Computed values

HSE06 predicts that CuBiTe$_{3}$ (Cmc2$_{1}$, No. 36) has a cell volume (Z = 4) of 649.0 Å³.
r2SCAN predicts that chalcopyrite CuBSe$_{2}$ (I$\bar{4}$2d, No. 122) has a cell volume of 270.5 Å³ and a number of atoms in the cell of 16.
r2SCAN predicts that cubic VO has a cell volume of 72.54 Å³, a number of atoms in the cell of 8 and a volume per atom of 9.067 Å³.
OFR2 gives ZrVSi (P4/nmm, No. 129) a cell volume (Z = 2) of 96.49 Å³.
r2SCAN gives Mg$_{6}$SSe$_{5}$ (C2/m, No. 12) a cell volume of 479.9 Å³ and a number of atoms in the cell of 24.
r2SCAN gives MoTiSiGe$_{3}$ (C2, No. 5) a cell volume of 180.5 Å³ and a number of atoms in the cell of 12.
MACE-MPA-0 (a learned potential that was trained on PBE), at its own relaxed structure and not DFT's predicts that NbF5 (C2/m) has a cell volume of 862.1 Å³ and a number of formula units Z of 8.
rVV10 predicts that Kr (Fm$\bar{3}$m, No. 225) has a cell volume of 168.9 Å³ and a number of atoms in the cell of 4.
r2SCAN gives Ba3NiTe4 (Cmcm) a cell volume of 2472 Å³ and a number of formula units Z of 8.
PBEsol predicts that CdHg3Zn3Te7 (R3m) has a cell volume (hexagonal axes) of 1329 Å³ and a number of atoms in the cell of 42.
HSE06 predicts that CaHfN$_{2}$ (I4$_{1}$/amd, No. 141) has a cell volume of 206.1 Å³ and a number of atoms in the cell of 16.
LDA gives PdSn$_{2}$ (Fm$\bar{3}$m, No. 225) a cell volume of 260.5 Å³ and a number of formula units Z of 4.
SCAN+rVV10 predicts that RbReF$_{6}$ (Fm$\bar{3}$m, No. 225) has a cell volume of 801.0 Å³ and a number of atoms in the cell of 32.
PBEsol predicts that CdHg$_{4}$SeTe$_{4}$ (P1, No. 1) has a cell volume (10 atoms) of 333.1 Å³ and a volume per atom of 33.31 Å³.
SG4 gives La$_{2}$ScRhZn$_{2}$ (I4/mmm, No. 139) a cell volume of 524.6 Å³ and a number of formula units Z of 4.
SevenNet-0 (machine-learned potential) predicts that Fe$_{7}$Pt$_{8}$Mn (Cmmm, No. 65) has a cell volume (Z = 2) of 448.8 Å³.